First-principles data

## CdGeN2 [No. 122]
PBEsol results
unit cell volume: 208.3 Å³
number of formula units Z: 4
volume per atom: 13.02 Å³